Simulation summary

Within r2SCAN+rVV10, orthorhombic C8H18ClLiN2O4 (space group #43) is found to have a C44 of 3.3 GPa, a C55 of 15.4 GPa and a C66 of 8.3 GPa.
Within r2SCAN, tetragonal magnesium ruthenium germanide (MgRu2Ge2) (space group #127) is found to have a C11 of 230 GPa, a C12 of 194 GPa, a C13 of 92.0 GPa, a C33 of 370 GPa, a C44 of 68.0 GPa and a C66 of 54.8 GPa.
Within r2SCAN+U, monoclinic Ni2P2O7 (space group #12) is found to have a C11 of 264 GPa, a C12 of 74.9 GPa, a C13 of 107 GPa, a C22 of 238 GPa, a C23 of 134 GPa and a C33 of 245 GPa.
triclinic calcium zinc fluoride (Ca2ZnF8) (space group #2) was studied in r2SCAN, where its C44 equals 36.7 GPa, its C55 equals 21.8 GPa, its C66 equals 26.4 GPa, its C14 equals 5.7 GPa, its C15 equals -5.5 GPa and its C16 equals 1.9 GPa.
monoclinic Ba-Au-Al compound BaAu2Al2 (space group #15) was studied in r2SCAN, where its C44 equals 24.3 GPa, its C55 equals 25.1 GPa, its C66 equals 39.6 GPa, its C15 equals -1.4 GPa, its C25 equals 5.6 GPa and its C35 equals 2.3 GPa.
triclinic Zn3(BO3)2 (space group #2) was studied in r2SCAN, where its C44 equals 48.4 GPa, its C55 equals 27.7 GPa, its C66 equals 41.5 GPa, its C14 equals -1.0 GPa, its C15 equals -11.7 GPa and its C16 equals -20.4 GPa.
Within r2SCAN+U+rVV10, monoclinic potassium vanadium bromide (KV2Br6) (space group #12) is found to have a C46 of -5.2 GPa.
Within r2SCAN, orthorhombic ordered ScTe0.75Se0.25 (space group #65) is found to have a C44 of 17.2 GPa, a C55 of 68.8 GPa and a C66 of 23.3 GPa.
Within r2SCAN+rVV10, La3PS2 (space group Immm) is found to have a C11 of 143 GPa, a C12 of 25.9 GPa, a C13 of 82.1 GPa, a C22 of 203 GPa, a C23 of 25.9 GPa and a C33 of 140 GPa.
Within r2SCAN, CaNb3Se6 (space group P63/mcm) is found to have a C11 of 139 GPa, a C12 of 39.2 GPa, a C13 of 25.6 GPa, a C33 of 81.3 GPa and a C44 of 26.9 GPa.
triclinic Co(C2H8N2)(C2O4) (space group #2) was studied in r2SCAN+rVV10, where its C24 equals -12.7 GPa, its C25 equals 4.9 GPa, its C26 equals -26.0 GPa, its C34 equals -8.7 GPa, its C35 equals 21.0 GPa and its C36 equals -7.7 GPa.
orthorhombic barium niobium tungsten nitride (Ba2NbWN5) (space group #36) was studied in r2SCAN, where its C44 equals 46.2 GPa, its C55 equals 35.7 GPa and its C66 equals 46.4 GPa.
CsBiMgBr6 (space group P312) was studied in r2SCAN+rVV10, where its C11 equals 27.0 GPa, its C12 equals 14.8 GPa, its C13 equals 11.8 GPa, its C33 equals 13.6 GPa, its C44 equals 6.6 GPa and its C15 equals 3.5 GPa.
Within r2SCAN+rVV10, monoclinic manganese chromium telluride (MnCrTe4) (space group #10) is found to have a C11 of 40.1 GPa, a C12 of 27.1 GPa, a C13 of 27.9 GPa, a C22 of 74.0 GPa, a C23 of 23.5 GPa and a C33 of 74.1 GPa.
Within r2SCAN, monoclinic Sc-Mg-Au compound ScMgAu4 (space group #12) is found to have a C46 of -8.1 GPa.
Mg3Ag4Ga2 (space group C2/m) was studied in r2SCAN, where its C44 equals 30.2 GPa, its C55 equals 21.9 GPa, its C66 equals 43.1 GPa, its C15 equals -22.8 GPa, its C25 equals 14.9 GPa and its C35 equals 18.5 GPa.
monoclinic Cu2B2SeS3 (space group #5) was studied in r2SCAN, where its C44 equals 82.9 GPa, its C55 equals 54.8 GPa, its C66 equals 85.0 GPa, its C15 equals -23.2 GPa, its C25 equals 1.7 GPa and its C35 equals 16.1 GPa.
orthorhombic niobium iridium germanide (NbIrGe) (space group #62) was studied in r2SCAN, where its C44 equals 96.4 GPa, its C55 equals 117 GPa and its C66 equals 121 GPa.
tetragonal Ca-Mn-In compound CaMnIn5 (space group #123) was studied in r2SCAN, where its C11 equals 84.2 GPa, its C12 equals 13.2 GPa, its C13 equals 36.1 GPa, its C33 equals 78.3 GPa, its C44 equals 24.6 GPa and its C66 equals 23.8 GPa.
Within r2SCAN+rVV10, Pb3Bi2S6 (space group C2/m) is found to have a C11 of 74.0 GPa, a C12 of 40.3 GPa, a C13 of 39.5 GPa, a C22 of 95.3 GPa, a C23 of 28.8 GPa and a C33 of 73.6 GPa.
Within r2SCAN+rVV10, Ba2ErCl7 (space group P21/c) is found to have a C46 of 1.7 GPa.
Within r2SCAN, Nd2MgTiO6 (space group P21/c) is found to have a C46 of 0.7 GPa.
Within r2SCAN, orthorhombic erbium iridium silicide (ErIrSi) (space group #62) is found to have a C11 of 270 GPa, a C12 of 83.7 GPa, a C13 of 126 GPa, a C22 of 277 GPa, a C23 of 134 GPa and a C33 of 223 GPa.
Within r2SCAN+U, triclinic iron oxide (Fe10O11) (space group #2) is found to have a C24 of 14.1 GPa, a C25 of -9.4 GPa, a C26 of -9.4 GPa, a C34 of 0.5 GPa, a C35 of -10.3 GPa and a C36 of 1.1 GPa.